Computed values

| formula | symmetry | system | theory | result |
|---|---|---|---|---|
| K2PmSmS4 | P2/m | - | r2SCAN+rVV10 | valence-band separation E$_{v1}$ − E$_{v2}$ 0.00 eV |
| Ca4SbNTe | Cmcm | - | r2SCAN+rVV10 | electron effective mass m$_{n}$* (density of states) 0.39 m_e; effective conduction band density of states (300 K) 6e+18 cm⁻³; E$_{CB2}$ − E$_{CB1}$ 0.66 eV; hole effective mass 0.44 m_e; valence band DOS mass 0.49 m_e; hole effective density of states (Nv) at room temperature 8.7e+18 cm⁻³ |
| AgSnTe$_{3}$Y | Cmcm, No. 63 | - | HSE06 | calculated band gap 0.7 eV |
| SrTeO4 | Pbcn | F on O's site, site 8d at 0.21 0.33 0.13 | r2SCAN with HSE06 band edges | (+/-) level relative to the valence band maximum 2.91 eV; (+/-) level's depth below the conduction band minimum 1.41 eV |
| Pd5Se2 | C2/c | - | r2SCAN | density of states within about 0.4 eV of the Fermi energy 0.599 states/eV per atom |
| As$_{2}$CaO$_{6}$Pb$_{2}$ | C2/m, No. 12 | - | r2SCAN with spin–orbit coupling | electronic band gap at the r2SCAN+SOC level 2.07 eV |
| CaMn$_{3}$O$_{13}$P$_{3}$ | P2$_{1}$/m, No. 11 | at 600 K | r2SCAN+U | cutoff frequency for 50% of the phonon heat transport 78 cm-1; cutoff frequency for 90% of the phonon heat transport 404 cm-1 |
| Sr3Pd2Pt2Ga4 | P-3m1 | - | r2SCAN | small-sphere absorption in water over the 400–700 nm range 30 μm²/μm³; small-sphere absorption in water over the 700–1350 nm range 7.6 μm²/μm³ |
| TlSnS3 | P-1 | - | r2SCAN+rVV10 | volume 26 Å^3/atom |
| B$_{3}$Mo$_{2}$NiW | Cmcm, No. 63 | - | r2SCAN | bulk modulus B$_{0}$ 329 GPa |
| Mn$_{4}$PtTa | F$\bar{4}$3m, No. 216 | - | PBEsol+DMFT | maximum dynamically screened moment of a d shell in the paramagnetic state 0.662 μB; largest unscreened (instantaneous) d-shell local moment 2.123 μB; m*/m$_{band}$ 1.808 |
| MgTlAs | P4/nmm | - | r2SCAN+rVV10 | formation energy per atom -0.4 eV/atom |
| Sr3Pd2 | P4/mbm | - | r2SCAN | bandwidth of hyperbolic dispersion 0.00 eV; average interband ε₂ between 800 and 2500 nm 31 |
| Ge$_{2}$IrLa | Cmcm, No. 63 | - | r2SCAN | density of states within about 0.2 eV of the Fermi energy 0.480 states/eV per atom |
| BiO$_{2}$Rb | C2/c, No. 15 | - | r2SCAN | low-frequency dielectric constant 12 |
| GaO$_{6}$SbZr | P4$_{2}$nm, No. 102 | - | r2SCAN | 11 component of the elastic stiffness tensor in Voigt notation 270 GPa; 12 component of the elastic stiffness tensor in Voigt notation 173 GPa; 13 component of the elastic stiffness tensor in Voigt notation 151 GPa; 33 component of the elastic stiffness tensor in Voigt notation 430 GPa; 44 component of the elastic stiffness tensor in Voigt notation 99.5 GPa; 66 component of the elastic stiffness tensor in Voigt notation 196 GPa |